Calculated properties

* CSi4 (I41/amd): r²SCAN+SOC unit-cell volume (Z = 4) 315.2 Å³
* PbNaP2Se6 (Pc): r²SCAN cell volume V 518.2 Å³, number of formula units Z 2
* AgSbS2 (Pma2): MACE-MPA-0+D3(BJ) (machine-learned potential) conventional cell volume (Z = 2) 174.9 Å³, volume per atom 21.86 Å³
* calcite-type NaNO3: PBE+D3 volume of the conventional unit cell (hexagonal axes, 30 atoms) 379.0 Å³, volume per atom 12.63 Å³
* K4Nb2S11 (Pca21): rVV10 cell volume (Z = 4) 1752 Å³
* antifluorite Mg2Si: r²SCAN+rVV10 volume of the conventional unit cell 253.3 Å³, number of formula units Z 4, volume per atom 21.11 Å³
* AlIn4CuSe8 (P-42m): PBEsol unit cell volume 371.7 Å³, number of formula units Z 1
* NdRu2O5 (P2/c): r²SCAN cell volume 228.0 Å³, number of atoms in the cell 16, volume per atom 14.25 Å³
* ScGa2 (P6/mmm): PBEsol unit-cell volume (3 atoms) 51.20 Å³
* CuNaSe (P4/nmm): PBEsol unit cell volume (6 atoms) 110.1 Å³, volume per atom 18.36 Å³
* CTe2 (Pa-3): LDA unit cell volume 368.7 Å³, number of formula units Z 4
* ordered In0.5Al0.5As (P3m1): HSE06 cell volume 102.0 Å³, number of atoms in the cell 4
* Sr2SnTiO6 (P4/mmm): SevenNet-l3i5 (machine-learned potential) unit cell volume (Z = 1) 130.7 Å³, volume per atom 13.07 Å³
* InAlGaPdIr2Ta3 (Pm): PBEsol unit cell volume (Z = 1) 143.4 Å³, volume per atom 15.94 Å³
* RbIO3 (R3m): r²SCAN+rVV10 volume of the conventional unit cell (hexagonal axes, 15 atoms) 270.5 Å³
* SnCdCu2Se3S (Cm): r²SCAN unit cell volume 378.7 Å³, number of formula units Z 2, volume per atom 23.67 Å³
* Mg2TeSO8 (P-4m2): PBEsol cell volume V 275.8 Å³, number of formula units Z 1, volume per atom 22.99 Å³
* Sc2Y4C3 (C2/m): PET-MAD-S 1.6 (machine-learned potential) cell volume 389.9 Å³, number of formula units Z 2
* Au3Pt (I4/mmm): PET-OMAD-S (machine-learned potential) cell volume V (16 atoms) 261.9 Å³
* Sc6C (P-31m): HSE06 unit-cell volume 156.7 Å³, number of atoms in the cell 7, volume per atom 22.38 Å³
* CuAgO4 (Amm2): PBEsol cell volume V 125.3 Å³, number of formula units Z 2, volume per atom 10.44 Å³
* Ca2ZnN2 (C2/m): r²SCAN cell volume 326.8 Å³, number of formula units Z 4
* ZnPtRhHf (I-4m2): LDA unit cell volume (8 atoms) 119.5 Å³, volume per atom 14.94 Å³
* Ga2CuBa (Cmcm): HSE06 volume of the conventional unit cell 372.5 Å³, number of formula units Z 4
* cubic perovskite AlBiO3 (Pm-3m): LDA volume of the unit cell (Z = 1) 51.89 Å³, volume per atom 10.38 Å³
* ordered InP0.5As0.5 (F-43m): GFN1-xTB (tight binding) unit cell volume 1743 Å³, number of atoms in the cell 64, volume per atom 27.24 Å³
* Mo3Ta4 (I4/mmm): HSE06 unit cell volume 234.3 Å³, number of formula units Z 2
* MoBa2O4 (Immm): r²SCAN+U cell volume V 221.3 Å³, number of atoms in the cell 14
* BaLi2SiSe4 (I-42m): r²SCAN unit cell volume 404.6 Å³, number of formula units Z 2, volume per atom 25.29 Å³
* HgZn3S3Te (Pmm2): LDA volume of the conventional unit cell 178.3 Å³, number of formula units Z 1
* Pb2Sn2HgS5 (Cm): PET-MAD-S 1.6 (machine-learned potential) unit cell volume (20 atoms) 518.0 Å³, volume per atom 25.90 Å³
* ScSH (P-6m2): WC volume of the conventional unit cell (Z = 1) 36.01 Å³, volume per atom 12.00 Å³